First-principles data

According to r²SCAN+rVV10 with HSE06 band edges, P63/mmc CaIn2P2(10-10) on R-3m KErTe2(0001) (remark: 4f levels left out) has a band offset VBM(film) − VBM(substrate) of 1.03 eV and a band offset CBM(film) − CBM(substrate) of 0.523 eV. At the r²SCAN+rVV10 with HSE06 band edges level, F-43m AlP(100) on I-42d ZnGeP2(100), fit 3 (remark: not checked against measurements) shows a band offset VBM(film) − VBM(substrate) of -0.72 eV and a band offset CBM(film) − CBM(substrate) of -0.32 eV. At the r²SCAN+rVV10 with HSE06 band edges level, Pm-3m Ca3SnO(100) on Pca21 HfO2(100) shows a band offset VBM(film) − VBM(substrate) of 5.62 eV and a band offset CBM(film) − CBM(substrate) of -0.179 eV. At the r²SCAN+rVV10 with HSE06 band edges level, P4/nmm LaOBr(001) on I4/mmm Ba2SnO4(001) shows a band offset VBM(film) − VBM(substrate) of -2.73 eV and a band offset CBM(film) − CBM(substrate) of -2.13 eV. According to r²SCAN+rVV10 with HSE06 band edges, a NaF(100) (Fm-3m)/Cu2HgSiTe4(001) (I-42m) heterostructure has a band offset VBM(film) − VBM(substrate) of -4.55 eV and a band offset CBM(film) − CBM(substrate) of 3.59 eV. According to r²SCAN+rVV10 with HSE06 band edges, a CaF2(110) (Fm-3m)/BaTiO3(010) (Amm2) heterostructure has a band offset VBM(film) − VBM(substrate) of -2.81 eV and a band offset CBM(film) − CBM(substrate) of 3.17 eV. According to r²SCAN+rVV10 with HSE06 band edges, a BiInO3(010) (Pna2_1)/ZnTe(110) (F-43m) heterostructure has a band offset VBM(film) − VBM(substrate) of -1.67 eV. According to r²SCAN+rVV10 with HSE06 band edges, a SnS2(0001) (P-3m1)/InAs(100) (F-43m) heterostructure has a band offset VBM(film) − VBM(substrate) of -2.00 eV and a band offset CBM(film) − CBM(substrate) of -0.01 eV. According to r²SCAN+rVV10 with HSE06 band edges, an AlF3(01-12) (R-3c)/Li2ZrF6(10-10) (P-31m) heterostructure has a band offset VBM(film) − VBM(substrate) of -1.13 eV and a band offset CBM(film) − CBM(substrate) of 0.63 eV. At the r²SCAN+rVV10 with HSE06 band edges level, a Li2S(111) (Fm-3m)/Mg2Sn(111) (Fm-3m) heterostructure shows a band offset VBM(film) − VBM(substrate) of -3.51 eV and a band offset CBM(film) − CBM(substrate) of 0.771 eV. According to r²SCAN+rVV10 with HSE06 band edges, Cmc21 K2Se3(010) on I-4 Cu2ZnSnS4(001) has a band offset VBM(film) − VBM(substrate) of -0.461 eV and a band offset CBM(film) − CBM(substrate) of -0.307 eV. At the r²SCAN+rVV10 with HSE06 band edges level, a CaMg2N2(0001) (P-3m1)/MgAl2C2(0001) (P-3m1) heterostructure shows a band offset VBM(film) − VBM(substrate) of -1.02 eV and a band offset CBM(film) − CBM(substrate) of -0.245 eV. At the r²SCAN+rVV10 with HSE06 band edges level, a Rb2S5(001) (P2_12_12_1)/SnO2(110) (P4_2/mnm) heterostructure shows a band offset VBM(film) − VBM(substrate) of 1.19 eV and a band offset CBM(film) − CBM(substrate) of 1.10 eV. At the r²SCAN+rVV10 with HSE06 band edges level, a TiS3(001) (P2_1/m)/NdSe2(100) (P2_1/c) heterostructure (remark: 4f levels left out) shows a band offset VBM(film) − VBM(substrate) of -0.595 eV and a band offset CBM(film) − CBM(substrate) of 0.0470 eV. As measured, the interface of AlP with GaP (zincblende) has a valence band offset of 0.55 eV (GaP's edge is the higher). At the HSE06 hybrid DFT level, an AlP(111)A (F-43m)/GaP(111)B (F-43m) heterostructure, lattice match 3 (remark: not checked against measurements) shows a band offset VBM(film) − VBM(substrate) of -0.60 eV and a band offset CBM(film) − CBM(substrate) of -0.55 eV. According to r²SCAN+rVV10 with HSE06 band edges, Pnna GeAsSe(001) on I41/a CaMoO4(001) has a band offset VBM(film) − VBM(substrate) of 2.18 eV and a band offset CBM(film) − CBM(substrate) of -0.36 eV.